Computed values

tetragonal Pd3Ge in I4/mcm by r2SCAN+rVV10 => volume of the unit cell (16 atoms) 235.0 Å³
Ti6Pd5Pt in Cmmm by DFT (r2SCAN) => volume of the unit cell 370.1 Å³, number of formula units Z 2
cubic InGa3N4 in P-43m by GFN1-xTB (tight binding) => volume of the unit cell 110.4 Å³, number of formula units Z 1
orthorhombic Sr3CaS2O2 in Cmmm by DFT (r2SCAN) => volume of the unit cell 354.4 Å³, number of formula units Z 2
triclinic C30H30N8O6 in P-1 by r2SCAN+rVV10 => volume of the unit cell (74 atoms) 677.8 Å³, volume per atom 9.160 Å³
hexagonal ThRhAl in P-62m by DFT (r2SCAN) => volume of the unit cell 184.8 Å³, number of formula units Z 3
FePtInO5 in Cm by r2SCAN+U => volume of the unit cell 1434 Å³, number of atoms in the cell 128
tetragonal CaCoC in P42/mmc by DFT (r2SCAN) => volume of the unit cell 98.16 Å³, number of formula units Z 2
Fe5Ga in Cmmm by DFT-PBEsol => volume of the unit cell 135.7 Å³, number of atoms in the cell 12
hexagonal WMo5C6 in P-6m2 by DFT-PBEsol => volume of the unit cell (12 atoms) 122.2 Å³
rhombohedral LiSbTe2 in R-3m by DFT-PBEsol => volume of the unit cell (hexagonal axes) 328.4 Å³, number of formula units Z 3
D03 Fe3Ga in Fm-3m by DFT-PBEsol => volume of the unit cell (16 atoms) 182.1 Å³
rhombohedral Bi2Sb2Te3Se3 in R3m by r2SCAN+rVV10 => volume of the unit cell (hexagonal axes) 933.9 Å³, number of atoms in the cell 30
antiperovskite Ni3InN by MACE-MPA-0 (machine-learned potential) => volume of the unit cell (Z = 1) 58.48 Å³
LaPtAs in I41md by DFT (r2SCAN) => volume of the unit cell 272.9 Å³, number of formula units Z 4, volume per atom 22.74 Å³
tetragonal Pu2Ni2In in P4/mbm by MACE-MPA-0 (machine-learned potential) (remark: not the ground state) => volume of the unit cell 202.5 Å³, number of formula units Z 2, volume per atom 20.25 Å³
orthorhombic KNa2AuO2 in Pnnm by DFT-PBE => volume of the unit cell 226.3 Å³, number of formula units Z 2, volume per atom 18.86 Å³
tetragonal Cu2FeAlTe4 in P-4m2 by hybrid DFT (HSE06) => volume of the unit cell (Z = 1) 218.3 Å³
trigonal TaTi2N3 in P31m by hybrid DFT (HSE06) => volume of the unit cell (12 atoms) 147.4 Å³
triclinic Cs8Zr4Ti12O35Te in P1 by DFT (r2SCAN) => volume of the unit cell 1112 Å³, number of formula units Z 1
rhombohedral Ba3PdMnO6 in R-3c by PBE+U => volume of the unit cell (hexagonal axes) 1048 Å³, number of formula units Z 6
rhombohedral KFe2IO6 in R3 by DFT-PBEsol => volume of the unit cell (hexagonal axes, 30 atoms) 380.6 Å³
tetragonal BaCaRh2Ge2 in P4mm by DFT-PBEsol => volume of the unit cell 138.8 Å³, number of formula units Z 1
AuCu3-type ThSn3 by DFT-PBEsol => volume of the unit cell 103.0 Å³, number of formula units Z 1